First-principles data

crystal  space group  functional  result
TiRhPdCu  Pmmm, #47  DFT-r2SCAN  unit-cell volume 54.77 Å³; number of formula units Z 1
Ba2Co3IrAs4  C222  DFT-r2SCAN  unit-cell volume (Z = 2) 402.6 Å³
LiAgB2Ge2  P-3m1, #164  DFT-PBE  unit-cell volume 88.36 Å³; number of atoms in the cell 6
Li2CdPbO4  P2/m, #10  DFT-PBEsol  unit-cell volume (Z = 1) 92.62 Å³; volume per atom 11.58 Å³